Computed values

CaSmCuO3Cl (space group P4/nmm); r²SCAN; nearest-neighbour Cu–O distance: 1.94 Å; nearest-neighbour Sm–O distance: 2.29 Å; nearest-neighbour Ca–O distance: 2.47 Å; nearest-neighbour Cu–Cl distance: 2.72 Å
(Ga2O3)0.282(In2O3)0.244(SnO2)0.473 glass; r2SCAN+rVV10 (remark: a learned potential made the glass); amorphous limit of thermal conductivity (Cahill–Pohl) at 300 K: 0.95 W/(m·K); high-T Cahill-Watson-Pohl minimum thermal conductivity: 1.1 W/(m·K); longitudinal wave velocity: 5.15 km/s; shear-wave velocity V_S: 2.66 km/s
α-Al (100) on tetragonal Ba2ZnN2 (001); r2SCAN+rVV10 with HSE06 band edges (remark: this method failed a lab check: a barrier's change between two metals on one substrate); n-SBH: 0.886 eV; p-SBH: 0.298 eV
CuRuO4 (space group Pnc2); r²SCAN; bulk modulus of elasticity: 193 GPa
C6H4AgN5 (space group P-1); r2SCAN+rVV10; in-plane conduction-band effective mass: 6.6 m0; electron density-of-states effective mass: 7.4 m0; electron effective density of states (Nc) at 300 K: 5.1e+20 cm^-3; splitting between the lowest and second-lowest conduction bands: 0.07 eV; effective mass of holes: 4.9 m0; in-plane hole effective mass: 3.7 m0
CaThV2O8 (space group I-4), temperature: 300; Boltzmann equation in r2SCAN+U; isotropically averaged lattice contribution to the thermal conductivity at 300 K (DFT+U, r2SCAN functional): 2.32 W/(m·K); smallest principal value of the lattice thermal conductivity tensor at 300 K from the Boltzmann transport equation with r²SCAN+U: 2.09 W/(m·K); mean phonon Γ/ω (r2SCAN+U, 300 K): 2.2 %
Fe3Co2Pt4 (space group C2/m), (001) facet, 15.0 Å slab; BLYP; density of electronic states g(E) within roughly 0.2 eV on either side of the Fermi level: 0.805 states/eV per atom; spin polarization around the Fermi energy: -47.02 %; largest on-site spin moment: 3.172 Bohr magnetons
monoclinic HfO2 (space group P21/c), F on O's site next to Sn on Hf's site; r²SCAN; ε(−/+) − E_v: 3.42 eV
Sr2ZnSi (space group P21/m); r²SCAN; ε_2^inter(3 eV): 9.3; ε_2^inter(5 eV): 5.6
Tl4Bi3SbSe8 (space group R-3m); r2SCAN+rVV10; theoretical E_g (with SOC): 0.09 eV
MgIn2Ge (space group P4/mmm); r²SCAN; R(450 nm): 83 %; R(550 nm): 81 %; R(633 nm): 81 %; R(650 nm): 82 %
CaAg5SbO6 (space group P-31c); r²SCAN; high-frequency dielectric constant: 6.05; lattice contribution to the permittivity ε_latt: 5.16; refraction index: 2.46; Δn: 0.045; below-gap reflectance: 0.178; electronic contribution to the polarizability: 28.0 Å³ per formula unit
Fe2Co7Pd3 (space group Cm); PBEsol; density of electronic states g(E) within roughly 0.4 eV on either side of the Fermi level: 1.013 states/eV per atom; spin polarization around the Fermi energy: -58.15 %; largest on-site spin moment: 2.761 Bohr magnetons
Pd2CrTe6 (space group C2/m); r2SCAN+rVV10; D(E_F) with spin-orbit interaction: 0.26 per eV per atom
NbVRhPt (space group Pmmm); r²SCAN; D(E_F) with spin-orbit interaction: 0.63 per eV per atom; binding energy per atom relative to free atoms (SOC included): 5.92 eV atom⁻¹
nickel metavanadate (space group C2/c), T = 300 K; r2SCAN+U; lattice thermal conductivity (κ_l) along [100]: 2.8 W/(m·K); phonon thermal conductivity along b: 3.0 W/(m·K); lattice part of the thermal conductivity along c: 4.6 W/(m·K)
Na2TiO3 (space group C2/c); r²SCAN; EFG tensor eigenvalue V_zz for Na: 1.02 ×10²¹ V/m²; η of the EFG at Na: 0.83; absolute value of the nuclear quadrupole coupling constant of sodium: 2.58 MHz; maximum sodium nuclear quadrupole resonance (NQR) frequency: 1.43 MHz; EFG tensor eigenvalue V_zz for Ti: 3.00 ×10²¹ V/m²; η of the EFG at Ti: 0.06
ordered In0.25Ga0.75Te (space group P63mc); r2SCAN+rVV10; tellurium 5s occupation number per atom: 1.7; tellurium 5s band centre (filled states only, valence band top at zero): -11.48 eV; tellurium 5p occupation number per atom: 4.2; tellurium 5p band centre (filled states only, valence band top at zero): -3.02 eV
Mg2Fe7O12 (space group C2/c); r2SCAN+U shifted to the HSE06 gap; theoretical onset–gap separation (E_onset − E_gap): 0.16 eV; ideal solar cell efficiency η (thickness L = 0.5 μm, direct absorption): 21.2 %
Ti4Mo (space group P21/m), (001) facet, 8.0 Å slab; r2SCAN+SOC (remark: doubtful: it includes the strain energy of another functional's geometry); surface energy σ: 1.73 J m⁻²
Rb2NaCrO4 (space group P21); r2SCAN+U shifted to the HSE06 gap; n(0): 1.75; high-frequency dielectric constant: 3.06; n(589 nm): 1.82; long-wavelength birefringence: 0.028; birefringence Δn at 589 nm: 0.054; energy at which direct absorption first reaches 1 per micrometre: 2.54 eV
HfZr2Se3S3 (space group P1); MACE-MPA-0+D3(BJ) (machine-learned potential); minimum optical phonon frequency ω_min at the Γ point (imaginary modes negative): 55.62 1/cm
HfTi2O6 (space group Pbcn), (012) facet; r²SCAN; surface energy σ: 1.31 J m⁻²
lithium (110)–strontium oxide (001) interface; r2SCAN+rVV10 with HSE06 band edges; n-SBH: 0.773 eV